First-principles data

La2S2Te (Immm) by DFT (PBEsol) -> unit cell volume 348.0 Å³, number of atoms in the cell 10